Calculated properties

According to r²SCAN+SOC, Fe2Pd3Pt [Cmmm] has a magnetic hardness parameter κ of 0.94, a theoretical maximum energy product of 234 kJ/m³ and a spin-only magnetisation of 1.08 T.